First-principles data

- tetragonal Al2NbZr2 [P4/mbm]: r2SCAN resistivity times mean free path along worst axis 21.7 ×10⁻¹⁶ Ω m²
- triclinic PuMg2RbCl8 [P-1]: HSE06 calculated least direct gap 3.66 eV